Formula & Space group & Method & Remark & Magnetic moment per formula unit [μB] \\
\hline
Cd3PrBi2 & P-3m1 & TASK & another spin order may be lower & 2.74 \\
RhLa5Sb4 & P4/nmm, tetragonal & r2SCAN+rVV10 & - & 0.00 \\
β-Pb3(PO4)2 & R-3m & r2SCAN+rVV10 & - & 0.00 \\
VAlSe4 & P2/m, monoclinic & v2-sregTM & - & 0.41 \\
Fe2NbCa3S9 & P-3m1, trigonal & PBEsol & another spin order may be lower & 6.51 \\
Sc2Sr2Ge2O & I4/mmm, tetragonal & r2SCAN & - & 0.00 \\
UNi3S4 & Pm-3n, cubic & r2SCAN & - & 2.18 \\
Co2PbF8 & I-42m, tetragonal & r2SCAN+U & - & 0.00 \\
Y4HfN5 & C2/m & r2SCAN & - & 0.00 \\
ZrO2 & P42/nmc, tetragonal & r2SCAN+rVV10 & - & 0.00 \\
Pb2Cs3F7 & Cmc21, orthorhombic & r2SCAN & - & 0.00 \\
Au5Sr7 & C2/m, monoclinic & r2SCAN+rVV10 & - & 0.00 \\
Ti2SrN3 & Immm, orthorhombic & PBEsol & - & 0.00 \\
Mn2ZnF6 & Pbcn, orthorhombic & r2SCAN & - & 0.00 \\
WUNaO6 & P21, monoclinic & r2SCAN+U & - & 0.00 \\
NaHgF4 & C2/m & r2SCAN & - & 0.00 \\
Li2KPS4 & I-42m, tetragonal & HSE06 & - & 0.00 \\
FeCo & R-3m, rhombohedral & PBE & - & 4.16 \\
TiNbFeCo & F-43m & r2SCAN & - & 1.91 \\
Ca2GeO4 & Pnma & r2SCAN+U & - & 0.00 \\
Ba3Ti3O6(BO3)2 & P31m & r2SCANh & - & 0.00 \\
PdNi & R-3m, rhombohedral & PBEsol & - & 1.06 \\
MnPb2N2 & I4/mmm, tetragonal & r2SCAN+rVV10 & another spin order may be lower & 3.12 \\
AlOsCl6 & R-3m, rhombohedral & HSE12 & not the ground state & 0.00 \\
NiZrF6 & R-3 & PBEsol+SOC & other calculations of this phase find no net moment & 2.00 \\
CuInO3 & P63/mmc & r2SCAN & - & 0.00 \\
HfPa4Sr7F44 & P1, triclinic & r2SCAN & the magnetic order is undecided & 2.00 \\
RhMg3O6 & Ia-3, cubic & r2SCAN & - & 0.00 \\
ZnAu2LaSi & I4mm, tetragonal & r2SCAN & - & 0.00 \\
Mn3Ge & Pm-3n & RPBE & other calculations of this phase find no net moment & 2.38 \\
Ba2MgAs2O8 & P21/c, monoclinic & SCAN & - & 0.00 \\
α-MnAs & P63/mmc, hexagonal & r2SCANh & - & 3.99 \\